DFT results

| formula | symmetry | case | theory | remark | result | experimental value |
|---|---|---|---|---|---|---|
| Bi2PbO5 | Cmc2_1 | - | r2SCAN meta-GGA | - | mass per unit volume 9.402 g/cm3; average nearest-neighbor distance 2.128 Å; lattice parameter a 17.14 Å; b lattice parameter 5.421 Å; cell parameter along the c axis 5.360 Å; average Pb-site bond length (4 nearest neighbors) 2.093 Å | - |
| ScHf2Ni2 | P4/mbm | - | r2SCAN meta-GGA | - | interband ε_2 averaged over 800–2500 nm 49 | - |
| Cs3CrBr6 | P21/c | - | r²SCAN+U+rVV10 | - | average QTAIM charge of Cs 0.85 e; average QTAIM charge of Cr 1.52 e; average QTAIM charge of Br -0.68 e | - |
| TlCuSbSe3 | P2_1/m | 121Sb Mössbauer spectroscopy | r²SCAN+rVV10 | - | Sb isomer shift relative to InSb -5.75 mm/s; nuclear quadrupole coupling constant of antimony -0.33 mm/s; V_zz at the Sb nucleus 0.76 ×10²¹ V/m²; EFG asymmetry (Sb) 0.53 | - |
| Sr2ZnAsBi | P2_1/m | neutral zinc on the bismuth site (ZnBi), 30-atom cell | r2SCAN meta-GGA | doubtful: the moment doesn't fit the electron count, so bands are partly filled on this k-mesh | cell spin magnetic moment 0.833 μB; max. atomic spin moment m_s 0.054 μB | - |
| SiTeS | C2/m | - | diffusion Monte Carlo on cohesion (with LDA's fixed nodes) | - | diffusion Monte Carlo cohesive energy 3.75 eV/atom | - |
| Heusler FeCo2Ge | Fm-3m | +1.6% uniaxial strain along [111] | HSE06 hybrid DFT | - | magnetization M 1.50 μB per atom | unstrained FeCo2Ge (Fm-3m): saturation moment per atom = 1.39 μB (at 4.2 or 5 K) |
| Sc6RuRh | I4/mmm | - | r2SCAN meta-GGA | - | occupation n_3d per Sc atom 1.8; normalized first moment of the occupied Sc 3d projected density of states about E_F -1.41 eV; occupation n_4d per Ru atom 7.6; normalized first moment of the occupied Ru 4d projected density of states about E_F -2.23 eV; occupation n_4d per Rh atom 8.4; normalized first moment of the occupied Rh 4d projected density of states about E_F -3.00 eV | - |
| As2O2S | C2/c | - | r2SCAN meta-GGA | doubtful: it relaxed to a cell whose proportions differ from the given one's by over 8% | cell volume per atom 20.7 Å³ per atom | - |
| C4H14Cl2N2 | P2_1/c | - | r²SCAN+rVV10 shifted to the HSE06 gap | - | refractive index at 589 nm for light polarized at 20° to a 1.62; refractive index along the b axis at 589 nm 1.63; index of refraction at 589 nm for light polarized 17° from the c-axis 1.64 | - |
| Cs3AgPb4 | Pmmn | - | r2SCAN meta-GGA | - | cell volume per atom 46.1 Å³ per atom | - |
| Na2Ca3PbO6 | C2/m | - | r2SCAN meta-GGA | - | average QTAIM charge of Na 0.86 e; average QTAIM charge of Ca 1.54 e; average QTAIM charge of Pb 1.95 e; average QTAIM charge of O -1.38 e | - |